DFT results

ZrAs2 [P4/nmm]
functional: r2SCAN
R at λ = 450 nm: 53 %
R at λ = 550 nm: 55 %
R at λ = 633 nm: 57 %
R at λ = 650 nm: 56 %

rhombohedral Y$_4$MgAgAl$_2$ [R-3m]
functional: r2SCAN
R at λ = 450 nm: 52 %
R at λ = 550 nm: 51 %
R at λ = 633 nm: 55 %
R at λ = 650 nm: 55 %

cubic Mn$_2$VSn [Fm-3m]
functional: r2SCAN
R at λ = 450 nm: 52 %
R at λ = 550 nm: 53 %
R at λ = 633 nm: 58 %
R at λ = 650 nm: 58 %

monoclinic Ca$_4$IrAu [C2/c]
functional: r2SCAN
R at λ = 450 nm: 46 %
R at λ = 550 nm: 56 %
R at λ = 633 nm: 58 %
R at λ = 650 nm: 59 %